1. CaGd2SnC (space group P4/mmm): r²SCAN site magnetic moment (max.) 6.97 Bohr magnetons, saturation magnetization 0.00 T, unsigned degree of spin polarisation at E<sub>F</sub> 0.0 %, energy advantage of parallel spin alignment over the best alternative arrangement -13 meV per magnetic atom
2. Al<sub>19</sub>Co<sub>6</sub>U<sub>2</sub> (space group C2/m): r²SCAN (remark: the magnetic order is undecided) site magnetic moment (max.) 2.36 Bohr magnetons, saturation magnetization 0.16 T, unsigned degree of spin polarisation at E<sub>F</sub> 20 %
3. CrGe3O8 (space group Cmmm): r²SCAN site magnetic moment (max.) 1.70 Bohr magnetons, saturation magnetization 0.00 T, energy advantage of parallel spin alignment over the best alternative arrangement -7 meV per magnetic atom
4. Ni<sub>3</sub>Ba<sub>2</sub>C<sub>6</sub> (space group P-3m1): r²SCAN+rVV10 (remark: the magnetic order is undecided) site magnetic moment (max.) 0.48 Bohr magnetons, saturation magnetization 0.05 T, unsigned degree of spin polarisation at E<sub>F</sub> 14 %, energy advantage of parallel spin alignment over the best alternative arrangement 0.0 meV per magnetic atom
5. Ta4VO4 (space group Cmmm): GGA-PBE site magnetic moment (max.) 0.56 Bohr magnetons, saturation magnetization 0.06 T, unsigned degree of spin polarisation at E<sub>F</sub> 35 %, energy advantage of parallel spin alignment over the best alternative arrangement 3 meV per magnetic atom
6. RbMnPdBr5 (space group P21/m): r²SCAN+U+rVV10 site magnetic moment (max.) 4.53 Bohr magnetons, saturation magnetization 0.00 T, energy advantage of parallel spin alignment over the best alternative arrangement -10.3 meV per magnetic atom
7. ReOCl<sub>3</sub> (space group C2/m): r²SCAN+rVV10 site magnetic moment (max.) 0.75 Bohr magnetons, saturation magnetization 0.00 T, unsigned degree of spin polarisation at E<sub>F</sub> 0.0 %, energy advantage of parallel spin alignment over the best alternative arrangement -15 meV per magnetic atom
8. CrCs<sub>2</sub>Cl<sub>4</sub> (space group Cmce): r²SCAN+U+rVV10 (remark: the magnetic order is undecided) site magnetic moment (max.) 3.47 Bohr magnetons, saturation magnetization 0.21 T, energy advantage of parallel spin alignment over the best alternative arrangement 0.0 meV per magnetic atom
9. RaMnO2 (space group Cmcm): r²SCAN+rVV10 site magnetic moment (max.) 2.45 Bohr magnetons, saturation magnetization 0.00 T, energy advantage of parallel spin alignment over the best alternative arrangement -98 meV per magnetic atom
10. Co5O8 (space group C2): r²SCAN+U site magnetic moment (max.) 2.46 Bohr magnetons, saturation magnetization 0.00 T, energy advantage of parallel spin alignment over the best alternative arrangement -9 meV per magnetic atom
11. Cu<sub>2</sub>Ni<sub>2</sub>Co (space group I4/mmm): r²SCAN (remark: the magnetic order is undecided) site magnetic moment (max.) 2.04 Bohr magnetons, saturation magnetization 0.00 T, unsigned degree of spin polarisation at E<sub>F</sub> 0.0 %, energy advantage of parallel spin alignment over the best alternative arrangement -2 meV per magnetic atom
12. CaFeMo2O8 (space group I-4): r²SCAN site magnetic moment (max.) 3.57 Bohr magnetons, saturation magnetization 0.00 T, energy advantage of parallel spin alignment over the best alternative arrangement -3 meV per magnetic atom
13. Rh<sub>4</sub>FeTiSc<sub>2</sub>B<sub>2</sub> (space group P4/mbm): r²SCAN (remark: the magnetic order is undecided) site magnetic moment (max.) 0.62 Bohr magnetons, saturation magnetization 0.03 T, unsigned degree of spin polarisation at E<sub>F</sub> 0.0 %, energy advantage of parallel spin alignment over the best alternative arrangement 2 meV per magnetic atom
14. MnCuNaTe<sub>2</sub> (space group P-6m2): r²SCAN site magnetic moment (max.) 4.20 Bohr magnetons, saturation magnetization 0.00 T, energy advantage of parallel spin alignment over the best alternative arrangement -82 meV per magnetic atom
15. V2FePt3 (space group P4/nmm): r²SCAN site magnetic moment (max.) 3.21 Bohr magnetons, saturation magnetization 0.00 T, unsigned degree of spin polarisation at E<sub>F</sub> 0.0 %
16. Ni<sub>6</sub>ZnO<sub>8</sub> (space group Cmmm): r²SCAN+U site magnetic moment (max.) 1.66 Bohr magnetons, saturation magnetization 0.00 T, energy advantage of parallel spin alignment over the best alternative arrangement -80.8 meV per magnetic atom
17. TiBO<sub>3</sub> (space group C2/c): GGA-PBE site magnetic moment (max.) 0.64 Bohr magnetons, saturation magnetization 0.00 T
18. NbFeNaO<sub>4</sub> (space group Cm): r²SCAN+U site magnetic moment (max.) 3.37 Bohr magnetons, saturation magnetization 0.00 T, energy advantage of parallel spin alignment over the best alternative arrangement -25 meV per magnetic atom
19. VPbO<sub>3</sub> (space group P4/nmm): r²SCAN site magnetic moment (max.) 0.68 Bohr magnetons, saturation magnetization 0.00 T, energy advantage of parallel spin alignment over the best alternative arrangement -3.4 meV per magnetic atom
20. HfMnO<sub>4</sub> (space group P2/c): r²SCAN+rVV10 site magnetic moment (max.) 2.39 Bohr magnetons, saturation magnetization 0.00 T, energy advantage of parallel spin alignment over the best alternative arrangement -36 meV per magnetic atom
21. W<sub>2</sub>CrRb<sub>2</sub>O<sub>8</sub> (space group C2/m): r²SCAN site magnetic moment (max.) 3.03 Bohr magnetons, saturation magnetization 0.00 T, energy advantage of parallel spin alignment over the best alternative arrangement -7 meV per magnetic atom
22. CrMnO<sub>4</sub> (space group I4<sub>1</sub>/a): r²SCAN+U site magnetic moment (max.) 2.66 Bohr magnetons, saturation magnetization 1.04 T, energy advantage of parallel spin alignment over the best alternative arrangement 16 meV per magnetic atom [expt.: Mn0.5Cr0.5O2 (alloy, orthorhombically distorted rutile, CaCl2 type, Pnnm): saturation moment per atom 0.107 μB]
23. K<sub>2</sub>Mn(SO<sub>4</sub>)<sub>2</sub>·2H<sub>2</sub>O (space group P-1): r²SCAN+U site magnetic moment (max.) 4.29 Bohr magnetons, saturation magnetization 0.00 T, energy advantage of parallel spin alignment over the best alternative arrangement -2 meV per magnetic atom
24. TaOsK<sub>2</sub>O<sub>6</sub> (space group Imma): r²SCAN+rVV10 site magnetic moment (max.) 1.27 Bohr magnetons, saturation magnetization 0.00 T, energy advantage of parallel spin alignment over the best alternative arrangement -85 meV per magnetic atom